Task: estimate the DFT-PBEsol result for AgAlSeTe (space group C2).
Answer: unit cell volume (Z = 4) 430.5 Å³

Task: estimate the PET-OMAD-S+D3(BJ) (machine-learned potential) result for Al4Se3S (space group P3m1).
Answer: conventional cell volume 180.2 Å³, number of atoms in the cell 8 and volume per atom 22.53 Å³

Task: estimate the r2SCAN+SOC result for TiMoCu (space group P4/nmm).
Answer: volume of the unit cell 86.90 Å³ and number of atoms in the cell 6

Task: estimate the DFT-r2SCAN result for NaLuO2 (space group R-3m).
Answer: unit cell volume (hexagonal axes) 157.2 Å³, number of atoms in the cell 12 and volume per atom 13.10 Å³

Task: estimate the PET-MAD-S 1.6 (machine-learned potential) result for TiWO4 (space group I-4m2).
Answer: unit cell volume 133.3 Å³ and number of atoms in the cell 12

Q: What does DFT-PBE give for Ba3PBi (space group P-6m2)?
A: The cell volume is 249.1 Å³, the number of formula units Z is 1 and the volume per atom is 49.81 Å³.

Task: estimate the DFT-PBEsol result for HfWV2C4 (space group C2/m).
Answer: cell volume V (Z = 2) 159.2 Å³ and volume per atom 9.951 Å³

Q: What does DFT-PBEsol give for Ca2ReNi2 (space group C2/m)?
A: The volume of the conventional unit cell (10 atoms) is 184.5 Å³.

Q: What does DFT-r2SCAN give for Cs2PtS2 (space group Immm)?
A: The unit-cell volume (10 atoms) is 292.1 Å³.

Task: estimate the DFT-r2SCAN result for CaMn4C4 (space group I4/m).
Answer: volume of the conventional unit cell 191.9 Å³ and number of atoms in the cell 18

Task: estimate the DFT-r2SCAN result for Zr5NiSb3 (space group P63/mcm).
Answer: cell volume 371.7 Å³ and number of atoms in the cell 18

Q: What does DFT-PBEsol give for Au2AlGaGe2Se8 (space group C2)?
A: The cell volume V is 674.3 Å³ and the number of formula units Z is 2.

Q: What does DFT-PBE give for cubic titanium(IV) carbide?
A: The conventional cell volume (Z = 4) is 81.42 Å³.

Task: estimate the DFT-PBEsol result for Pb6SnO8 (space group Fm-3m).
Answer: volume of the unit cell (Z = 4) 1067 Å³

Q: What does DFT-PBEsol give for YSc3Zn4 (space group P4/mmm)?
A: The volume of the unit cell (8 atoms) is 151.7 Å³ and the volume per atom is 18.96 Å³.

Q: What does PET-OMat-S (machine-learned potential) give for BaMg2Ge2 (space group Fmmm)?
A: The unit cell volume is 503.5 Å³ and the number of atoms in the cell is 20.